Simulation summary

According to r²SCAN, YTaN2 in R-3m has a cell volume V (hexagonal axes, 12 atoms) of 145.8 Å³.
At the r²SCAN level, Y3Fe4Ge2Si4 in Cmmm shows a volume of the unit cell (26 atoms) of 435.0 Å³.
According to GGA-PBEsol, intermetallic V<sub>5</sub>Pt in Cmmm, orthorhombic has a unit cell volume (Z = 2) of 158.3 Å³.
According to optPBE-vdW, intermetallic Ir<sub>5</sub>Au in P4/mmm, tetragonal has a volume of the conventional unit cell (Z = 1) of 91.81 Å³.
At the GGA-PBEsol level, intermetallic Sc<sub>2</sub>AgGa in P4/mmm, tetragonal shows a unit cell volume of 75.55 Å³ and a number of atoms in the cell of 4.
At the r²SCAN level, CsGeI<sub>3</sub> in Pnma, orthorhombic shows a cell volume of 843.1 Å³ and a number of formula units Z of 4.
At the r2SCAN+U level, the sodium iron oxide Na<sub>7</sub>Fe<sub>3</sub>O<sub>10</sub> in C2, monoclinic shows a unit cell volume of 440.0 Å³ and a number of formula units Z of 2.
According to PET-MAD-S 1.6 (machine-learned potential), La<sub>6</sub>Pt<sub>4</sub>CuAuIn<sub>6</sub> in P-62m, hexagonal has a volume of the conventional unit cell (Z = 1) of 432.1 Å³.
According to HSE, MgTeO<sub>4</sub> in I-4, tetragonal has a unit cell volume of 271.4 Å³ and a number of atoms in the cell of 12.
According to PET-MAD-S 1.6+D3(BJ) (machine-learned potential), Ti<sub>3</sub>F<sub>6</sub>Br<sub>5</sub>Cl in C2, monoclinic has a unit cell volume (Z = 2) of 723.3 Å³.
At the r²SCAN level, Li<sub>4</sub>InAsO<sub>6</sub> in C2, monoclinic shows a conventional cell volume (Z = 2) of 225.6 Å³ and a volume per atom of 9.400 Å³.
According to r²SCAN, intermetallic Sc<sub>2</sub>TiPd<sub>3</sub> in Cmmm, orthorhombic has a unit-cell volume of 207.8 Å³, a number of atoms in the cell of 12 and a volume per atom of 17.32 Å³.
According to PET-OMat-S+D3(BJ) (machine-learned potential), the magnesium cadmium selenide Mg<sub>2</sub>Cd<sub>3</sub>Se<sub>5</sub> in I-4m2, tetragonal has a unit cell volume of 550.1 Å³, a number of formula units Z of 2 and a volume per atom of 27.50 Å³.
According to r²SCAN, the barium silver bismuth oxide Ba<sub>2</sub>AgBiO<sub>6</sub> in C2/m, monoclinic has a cell volume (Z = 2) of 314.0 Å³.
At the r²SCAN level, the zirconium vanadium carbide Zr<sub>2</sub>VC in P-6m2, hexagonal shows a unit cell volume of 129.8 Å³, a number of atoms in the cell of 8 and a volume per atom of 16.22 Å³.
According to PBE+D3, pyrochlore Y<sub>2</sub>Ti<sub>2</sub>O<sub>7</sub> in Fd-3m, cubic has a cell volume of 1029 Å³, a number of formula units Z of 8 and a volume per atom of 11.69 Å³.
At the GGA-PBEsol level, In2Ga3BAl2P8 in Pm shows a unit cell volume of 322.7 Å³, a number of formula units Z of 1 and a volume per atom of 20.17 Å³.
At the r²SCAN level, orthorhombic CuTe shows a volume of the conventional unit cell (Z = 2) of 96.60 Å³.
At the r²SCAN level, the silver scandium aluminum selenide AgSc<sub>4</sub>AlSe<sub>8</sub> in P-42m, tetragonal shows a unit cell volume (14 atoms) of 405.7 Å³ and a volume per atom of 28.98 Å³.
According to MACE-MPA-0 (machine-learned potential), tetragonal BaPbO<sub>3</sub> in I4/mcm, tetragonal has a volume of the conventional unit cell (Z = 4) of 328.2 Å³ and a volume per atom of 16.41 Å³.
According to GGA-PBEsol, wurtzite MgTe has a unit-cell volume of 134.2 Å³, a number of atoms in the cell of 4 and a volume per atom of 33.54 Å³.
At the GGA-PBEsol level, Au<sub>2</sub>HgGeTe<sub>4</sub> in I-42m, tetragonal shows a unit cell volume (Z = 2) of 495.7 Å³.
According to r2SCAN+U, the cesium sodium tungsten fluoride CsNaWF<sub>6</sub> in P-31c, trigonal has a cell volume (18 atoms) of 368.8 Å³.
At the r²SCAN level, W2NiPt3 in Pmmn shows a unit-cell volume of 174.0 Å³ and a number of atoms in the cell of 12.